| Compound | Symmetry | Theory | Remark | Result |
|---|---|---|---|---|
| Cu8Sn3 | C2/m | r2SCAN | - | volume of the unit cell (22 atoms) 317.0 Å³ |
| BiTeO | I4/mmm | r2SCAN | - | conventional cell volume 285.8 Å³; number of formula units Z 4 |
| cubic PbZrO3 | Pm-3m, no. 221 | PBEsol | - | cell volume (Z = 1) 71.11 Å³ |
| Ag2CrO5 | C2/m, no. 12 | r2SCAN | - | unit cell volume 499.8 Å³; number of atoms in the cell 32 |
| IrNiCuAl3 | P4mm, no. 99 | SevenNet-0 (machine-learned potential) | doubtful: it relaxed to a cell whose proportions differ from the given one's by over 8% | unit cell volume (6 atoms) 79.20 Å³ |
| LaPd2Pt3 | P6/mmm, no. 191 | LDA | - | unit cell volume 106.1 Å³; number of formula units Z 1; volume per atom 17.68 Å³ |
| TaNbV3Al | R3m, no. 160 | LDA | - | unit cell volume (hexagonal axes) 261.1 Å³; number of formula units Z 3; volume per atom 14.51 Å³ |
| Pt7Sb | Fm-3m | PBE | - | volume of the conventional unit cell 519.7 Å³; number of formula units Z 4; volume per atom 16.24 Å³ |
| ordered SnS1.5Se0.5 | P3m1, no. 156 | PBE+D3(BJ) | - | unit-cell volume (6 atoms) 140.1 Å³ |
| AgAsSe | Pnma | PET-MAD-S 1.6 (machine-learned potential) | - | unit cell volume 308.8 Å³; number of atoms in the cell 12 |
| Ga7As6Sb | R3m, no. 160 | PET-OMAD-S (machine-learned potential) | - | conventional cell volume (hexagonal axes) 986.9 Å³; number of atoms in the cell 42 |
| ScInSe3 | P3m1, no. 156 | PBE+D3(BJ) | - | cell volume V (5 atoms) 136.5 Å³ |
| Cu3PSe4 | I-42m, no. 121 | PBEsol | - | cell volume 322.9 Å³; number of atoms in the cell 16 |
| Pb4Sn2Te3Se3 | C2/m | HSE06 | - | conventional cell volume (24 atoms) 746.5 Å³ |
| Sc4Mg5 | I4/mmm, no. 139 | r2SCAN | - | unit cell volume (Z = 2) 423.9 Å³; volume per atom 23.55 Å³ |
| Ti2PSe2 | C2/m | r2SCAN+D3(BJ) | - | cell volume V (10 atoms) 189.1 Å³; volume per atom 18.91 Å³ |
| ScBiSb2Se6 | Cm, no. 8 | MACE-MPA-0+D3(BJ) (machine-learned potential) | - | unit cell volume (Z = 2) 523.5 Å³ |
| Sr2MgPt2Al | Ibam, no. 72 | r2SCAN | - | volume of the unit cell 577.0 Å³; number of formula units Z 4 |
| TiSn3C4 | R3m | PET-OMat-S (machine-learned potential) | - | unit cell volume (hexagonal axes, 24 atoms) 375.1 Å³ |
| MnInO3 | Pnma | r2SCAN+rVV10 | - | cell volume 213.0 Å³; number of formula units Z 4; volume per atom 10.65 Å³ |
| TiMoGe4 | F222, no. 22 | r2SCAN | - | volume of the unit cell (Z = 4) 371.6 Å³ |
| Zr3Ru6Sn2Ge | Immm, no. 71 | PBEsol | - | unit-cell volume 381.7 Å³; number of atoms in the cell 24 |
| LiIrTe2 | P-3m1, no. 164 | LDA | - | cell volume 81.31 Å³; number of formula units Z 1; volume per atom 20.33 Å³ |
| HoGa2 | Fd-3m, no. 227 | MACE-MPA-0 (machine-learned potential) | - | unit cell volume (Z = 8) 468.1 Å³ |
| ScRhO3 | R-3, no. 148 | HSE06 | - | unit cell volume (hexagonal axes) 331.2 Å³; number of atoms in the cell 30 |
| TaZr3Ti2N6 | P-3m1, no. 164 | HSE06 | - | unit-cell volume (Z = 1) 129.3 Å³; volume per atom 10.78 Å³ |
| NiAl3 | R-3m | r2SCAN | - | unit cell volume (hexagonal axes) 168.8 Å³; number of formula units Z 3; volume per atom 14.07 Å³ |
| TaWCo6 | P4/mmm, no. 123 | PET-OMat-S (machine-learned potential) | - | unit-cell volume (Z = 1) 94.46 Å³ |
| PtAgRhAl | Pmmm | PET-OMat-S (machine-learned potential) | - | unit cell volume 60.70 Å³; number of atoms in the cell 4 |
| TaCu2Al | P4mm | PET-OMat-S (machine-learned potential) | - | volume of the conventional unit cell (Z = 1) 56.72 Å³; volume per atom 14.18 Å³ |
| Ga2Te5 | I4/m, no. 87 | PBE | - | volume of the unit cell (14 atoms) 469.2 Å³; volume per atom 33.52 Å³ |
| CsLi2Br2Cl | Cmcm | r2SCAN+rVV10 | - | unit cell volume (Z = 4) 683.0 Å³; volume per atom 28.46 Å³ |